First-principles data

With rev-vdW-DF2, we obtain for trigonal Zr2TiCrS8 (P-3m1) a unit cell volume of 240.5 Å³ and a number of atoms in the cell of 12.

Calculations on cubic Ag3SbO4 (P-43n) with DFT-PBEsol yield a cell volume (16 atoms) of 240.9 Å³.

With PET-MAD-S 1.6 (machine-learned potential), we obtain for trigonal HgZn5S5Se (P3m1) a volume of the unit cell of 253.1 Å³, a number of atoms in the cell of 12 and a volume per atom of 21.09 Å³.

With MACE-MPA-0 (machine-learned potential), we obtain for trigonal SnSi3 (P3m1) a unit cell volume of 95.82 Å³, a number of formula units Z of 1 and a volume per atom of 23.96 Å³.

Calculations on monoclinic Lu2Ga2SiGe3O14 (C2/m) with DFT-PBEsol yield a unit cell volume of 438.1 Å³, a number of formula units Z of 2 and a volume per atom of 9.956 Å³.

Calculations on trigonal Ba2Pb(TeO3)3 (P3) with r2SCAN+rVV10 yield a conventional cell volume of 273.2 Å³ and a number of atoms in the cell of 15.

Calculations on trigonal CdZnSe2 (P3m1) with DFT-r2SCAN yield a unit-cell volume of 103.1 Å³ and a number of atoms in the cell of 4.

Calculations on rhombohedral FePt2Ni4 (R-3m) with EAM (force field) yield a unit-cell volume (hexagonal axes) of 250.5 Å³ and a number of formula units Z of 3.

With r2SCANh, we obtain for rhombohedral RaYZn7Sc15O32 (R3m) a volume of the conventional unit cell (hexagonal axes, Z = 3) of 2080 Å³ and a volume per atom of 12.38 Å³.

With DFT-r2SCAN, we obtain for cubic TaRu16Si15 (Fm-3m) a cell volume V (128 atoms) of 1614 Å³.

Calculations on monoclinic Zn4P2SbAs5 (Cm) with PET-OMAD-S (machine-learned potential) yield a unit cell volume of 534.0 Å³, a number of formula units Z of 2 and a volume per atom of 22.25 Å³.

With AM05, we obtain for orthorhombic Ca2Mg2Au4AlGa (C222) a cell volume (20 atoms) of 416.8 Å³.

With DFT-r2SCAN, we obtain for CaCuO2 (P21/m) a volume of the unit cell (8 atoms) of 99.28 Å³.

With DFT-PBEsol, we obtain for tetragonal CuBiO2 (P4mm) a volume of the conventional unit cell of 55.91 Å³ and a number of formula units Z of 1.

With DFT-r2SCAN, we obtain for monoclinic Zn2Ge2Sb3P (C2) a conventional cell volume (16 atoms) of 416.9 Å³ and a volume per atom of 26.06 Å³.

Calculations on Ta6SnGe (Pm-3) with DFT-PBE yield a volume of the unit cell (8 atoms) of 145.0 Å³.